DFT results

crystal  space group  method  electron effective mass m* [mₑ]
RbUO3I  P21/m  r2SCAN+rVV10  21.00
In2GaAs3  I-4m2  r2SCAN+rVV10  0.03
Ag3InGa2O6  C2/m  OFR2  0.31
IrAlS  Pmn21, #31  DFT-PBEsol  0.61